Calculated properties

crystal  symmetry  functional  refractive index at 589 nm (along c)  refractive index at 589 nm (along b)  refractive index at 589 nm (perpendicular to the bc plane)
ClCuTe2  No. 14  r2SCAN+rVV10 shifted to the HSE06 gap  3.24  3.48  3.57